Simulation summary

Task: estimate the r2SCAN and r2SCAN+rVV10 result for O₇STe₂ in Pmn2₁.
Answer: largest Pockels coefficient 11.4 pm/V, largest n3r 95.1 pm/V and largest n3r over the permittivity along the field 6.81 pm/V

Q: What does DFT-r2SCAN give for Zn₂InTaN₄ (zinc indium tantalum nitride) in Pmn2₁?
A: The largest Pockels coefficient is 1.61 pm/V, the largest n3r is 26.0 pm/V and the largest n3r over the permittivity along the field is 2.08 pm/V.

Task: estimate the DFT-r2SCAN result for GeO₅Sr₃ in I4cm.
Answer: largest Pockels coefficient 4.10 pm/V, largest n3r 25.6 pm/V and largest n3r over the permittivity along the field 0.93 pm/V

Q: What does DFT-r2SCAN give for MgNaO₆WY in P2₁?
A: The largest Pockels coefficient is 2.30 pm/V, the largest n3r is 18.1 pm/V and the largest n3r over the permittivity along the field is 1.02 pm/V.

Task: estimate the r2SCAN and r2SCAN+rVV10 result for Bi₃InS₆ (bismuth indium sulfide) in Cmc2₁.
Answer: largest Pockels coefficient 13.4 pm/V, largest n3r 496 pm/V and largest n3r over the permittivity along the field 6.31 pm/V

Task: estimate the DFT-r2SCAN result for Ag₂BeS₄Si in I4̄.
Answer: largest Pockels coefficient 2.44 pm/V, largest n3r 34.4 pm/V and largest n3r over the permittivity along the field 4.10 pm/V

Task: estimate the r2SCAN and r2SCAN+rVV10 result for AuBrF₆ in P2₁.
Answer: largest Pockels coefficient 2.44 pm/V, largest n3r 9.07 pm/V and largest n3r over the permittivity along the field 1.53 pm/V